ZnO(0001) contacted by PdSb
functional: r²SCAN
interface energy: 1.16 J/m²

Ge(110) contacted by NbIr
functional: r²SCAN
interface energy: 0.89 J/m²

Au2Bi on 4H-SiC(000-1)
functional: r²SCAN
interface energy: 1.20 J/m²

SiGe(001) contacted by WSi2
functional: r²SCAN
interface energy: 1.67 J/m²

AlGaSb2(110) contacted by SrGe
functional: r²SCAN
interface energy: -0.34 J/m²

AlN(0001) contacted by Nb5Si3
functional: r²SCAN
interface energy: 2.72 J/m²

4H-SiC(000-1) contacted by IrSi
functional: r²SCAN
interface energy: 1.56 J/m²

PdCu3 on ZnO(000-1)
functional: r²SCAN
interface energy: 1.33 J/m²

Nb3Ge on InGaAs2(110)
functional: r²SCAN
interface energy: 0.67 J/m²

Si(001) contacted by Lu3Si5, with Ir segregated at the interface
functional: r²SCAN
interface energy: 0.41 J/m²

Si(111) contacted by TiSi2, with Ga segregated at the interface
functional: r²SCAN
interface energy: 1.27 J/m²

4H-SiC(000-1) contacted by CuGa2
functional: r²SCAN
interface energy: 1.03 J/m²

Ta2C on GaN(000-1)
functional: r²SCAN
interface energy: -0.15 J/m²

AlGaSb2(110) contacted by Sc5Sn3
functional: r²SCAN
interface energy: -0.22 J/m²

V on H-terminated diamond(001)
functional: r²SCAN
interface energy: 2.73 J/m²

LaTe on GaP(110)
functional: r²SCAN
interface energy: 0.45 J/m²

GaSb(001) contacted by Pd5In3
functional: r²SCAN
interface energy: 0.47 J/m²

Si(111) contacted by ErZn12
functional: r²SCAN
interface energy: 0.80 J/m²

c-BN(001) contacted by Nb3Au
functional: r²SCAN
interface energy: 3.23 J/m²

BP(110) contacted by Lu
functional: r²SCAN
interface energy: -1.80 J/m²

AlGaN2(0001) contacted by ScCu
functional: r²SCAN
interface energy: -1.03 J/m²

GaN(10-10) contacted by ScPd
functional: r²SCAN
interface energy: -0.50 J/m²

Si(001) contacted by Nb5Si3, with Ga segregated at the interface
functional: r²SCAN
interface energy: 1.49 J/m²

InP(110) contacted by RhSi
functional: r²SCAN
interface energy: 1.10 J/m²

BeTe(110) contacted by SnP3
functional: r²SCAN
interface energy: 0.83 J/m²

Zr on GaAs(001)
functional: r²SCAN
interface energy: -1.93 J/m²

ZnO(0001) contacted by HfPt3
functional: r²SCAN
interface energy: 0.87 J/m²

GaN(10-10) contacted by V3Pt
functional: r²SCAN
interface energy: 1.85 J/m²

CdS(0001) contacted by Mo3Si
functional: r²SCAN
interface energy: 1.14 J/m²

Ta5B6 on H-terminated diamond(001)
functional: r²SCAN
interface energy: 3.13 J/m²

AlN(10-10) contacted by TaNi3
functional: r²SCAN
interface energy: 2.04 J/m²

ScGe on SiGe(001)
functional: r²SCAN
interface energy: 0.90 J/m²